formula & space group & functional & remark & result \\
\hline
Y$_{3}$AsSe$_{2}$ & C2/m, monoclinic & r²SCAN & - & volume of the conventional unit cell (24 atoms) 581.5 Å³ \\
La4RhAu3 & Pmm2 & r²SCAN & - & volume of the conventional unit cell (Z = 1) 214.4 Å³; volume per atom 26.80 Å³ \\
LaAg$_{3}$Sb$_{2}$S$_{6}$ & R3, rhombohedral & r2SCAN+rVV10 & - & cell volume V (hexagonal axes, Z = 3) 977.8 Å³ \\
VCrCo$_{2}$ & P4/mmm, tetragonal & r²SCAN & - & unit cell volume 47.20 Å³; number of atoms in the cell 4 \\
Y$_{2}$Ga$_{2}$AlN$_{5}$ & R$\bar{3}$m, rhombohedral & GGA-PBEsol & - & cell volume (hexagonal axes, 30 atoms) 334.0 Å³ \\
AuIrF$_{6}$ & P$\bar{1}$, triclinic & r²SCAN & - & conventional cell volume 113.9 Å³; number of atoms in the cell 8 \\
clinocervantite (antimony dioxide) & - & r²SCAN & - & volume of the conventional unit cell (24 atoms) 309.8 Å³; volume per atom 12.91 Å³ \\
Sc$_{3}$Mo$_{8}$N$_{16}$ & R$\bar{3}$m, rhombohedral & r²SCAN & - & cell volume (hexagonal axes, Z = 3) 820.5 Å³ \\
Co$_{16}$Si$_{15}$P & R3, rhombohedral & r²SCAN & - & unit-cell volume (hexagonal axes) 1009 Å³; number of atoms in the cell 96 \\
Ru$_{3}$NiCuAl$_{3}$ & Amm2, orthorhombic & GGA-PBEsol & - & unit-cell volume 204.2 Å³; number of atoms in the cell 16 \\
Sc$_{2}$W$_{3}$C$_{5}$ & R$\bar{3}$m, rhombohedral & r²SCAN & - & conventional cell volume (hexagonal axes) 328.8 Å³; number of formula units Z 3; volume per atom 10.96 Å³ \\
BaIrZn$_{3}$ & I4mm, tetragonal & r²SCAN & - & cell volume V 217.8 Å³; number of formula units Z 2; volume per atom 21.78 Å³ \\
Ti$_{3}$S$_{5}$Se & R3, rhombohedral & GFN1-xTB (tight binding) & doubtful: it relaxed to a cell whose proportions differ from the given one's by over 8% & conventional cell volume (hexagonal axes, 27 atoms) 475.7 Å³; volume per atom 17.62 Å³ \\
Si$_{6}$Ge$_{5}$C & P1, triclinic & GFN1-xTB (tight binding) & - & volume of the conventional unit cell (Z = 2) 542.9 Å³ \\
Sr$_{2}$CuRuFe$_{2}$Si$_{4}$ & C222, orthorhombic & r²SCAN & - & unit cell volume 351.0 Å³; number of formula units Z 2 \\
CaTl$_{2}$I$_{4}$ & C2/m, monoclinic & MACE-MPA-0 (machine-learned potential) & doubtful: it relaxed to a cell whose proportions differ from the given one's by over 8% & unit cell volume (Z = 2) 642.6 Å³ \\
Cs$_{2}$CaCd$_{2}$S$_{4}$ & C2/m, monoclinic & PET-MAD-S 1.6 (machine-learned potential) & - & volume of the conventional unit cell 525.9 Å³; number of atoms in the cell 18; volume per atom 29.21 Å³ \\
ZrAgCu$_{4}$ & F$\bar{4}$3m, cubic & EAM (force field) & - & conventional cell volume 331.7 Å³; number of formula units Z 4 \\
FePtNi$_{2}$ & Pmm2, orthorhombic & GGA-PBE & - & conventional cell volume (Z = 2) 99.87 Å³ \\
AlBAs$_{2}$ & Cm, monoclinic & PET-OMAD-S (machine-learned potential) & - & cell volume V (32 atoms) 578.9 Å³ \\
CdCl2-type CoCl2 & R-3m & r2SCAN+rVV10 & - & volume of the unit cell (hexagonal axes) 183.2 Å³; number of formula units Z 3; volume per atom 20.36 Å³ \\
Ca2Pt3Ag & R-3m & r²SCAN & - & volume of the conventional unit cell (hexagonal axes, 18 atoms) 346.5 Å³; volume per atom 19.25 Å³ \\
NbRu & P4/nmm & MS-B86bl & - & conventional cell volume (Z = 2) 63.61 Å³ \\
Li$_{3}$Au$_{4}$Zn & P4/mmm, tetragonal & r²SCAN & - & conventional cell volume 119.9 Å³; number of atoms in the cell 8 \\